## Co3O5 in P-1
r2SCAN+rVV10 results
density: 6.19 g/cm³
energy above competing phases: 27 meV/atom
cohesive energy: 4.94 eV/atom

## NiFeCrO4 in Imma
PBE results
density: 5.33 g/cm³
energy above competing phases: -16 meV/atom
cohesive energy: 5.17 eV/atom

## KRu2P2 in I4/mmm
r2SCAN+rVV10 results
density: 5.12 g/cm³
cohesive energy: 4.99 eV/atom
states at Fermi level: 0.43 per eV per atom

## EuSO4 in F-43m
r²SCAN results
density: 4.58 g/cm³
energy above competing phases: 249 meV/atom
cohesive energy: 4.85 eV/atom
lab value: EuSO4 (BaSO4 type, Pnma): density = 5.409 g/cm³ (X-ray diffraction)

## BaTiSe3 in Pnma
r²SCAN results
density: 5.38 g/cm³
cohesive energy: 4.59 eV/atom

## InSeI in P63mc
r2SCAN+rVV10 results
density: 5.20 g/cm³
cohesive energy: 2.90 eV/atom
lab value: InSeI (tetragonal, I41/a): density = 4.69 g/cm³ (experimental density, not X-ray)

## RbTaSe3 in P63mc
r2SCAN+rVV10 results
density: 5.83 g/cm³
energy above competing phases: 9 meV/atom
cohesive energy: 4.55 eV/atom

## YZr5C2N in P3m1
r²SCAN results
density: 6.07 g/cm³
cohesive energy: 6.72 eV/atom
states at Fermi level: 0.55 per eV per atom

## Co(OH)F in Pmn21
r2SCAN+rVV10 results
density: 4.45 g/cm³

## La2CBr2 in P-3m1
rev-vdW-DF2 results
density: 5.32 g/cm³

## ScVRu2 in Fm-3m
r²SCAN results
density: 8.48 g/cm³
cohesive energy: 5.82 eV/atom
states at Fermi level: 0.19 per eV per atom

## BaCd2Ge2 in I4/mmm
r2SCAN+rVV10 results
density: 6.84 g/cm³
energy above competing phases: -18 meV/atom
cohesive energy: 3.04 eV/atom
states at Fermi level: 0.17 per eV per atom

## VAs in Cmcm
r²SCAN results
density: 6.38 g/cm³
energy above competing phases: -101 meV/atom
cohesive energy: 4.43 eV/atom
states at Fermi level: 0.29 per eV per atom
lab value: VAs (Pnma): density = 6.28 g/cm³

## ZrV2B6 in P6/mmm
r²SCAN results
density: 5.56 g/cm³
energy above competing phases: 35 meV/atom
cohesive energy: 6.63 eV/atom
states at Fermi level: 0.31 per eV per atom

## Li2Y2HgTeSe4 in R3m
r2SCAN+D4 results
density: 5.27 g/cm³
states at Fermi level: 0.078 per eV per atom

## NaC4Bi2 in P21/m
r2SCAN+rVV10 results
density: 6.12 g/cm³
cohesive energy: 5.31 eV/atom
states at Fermi level: 0.204 per eV per atom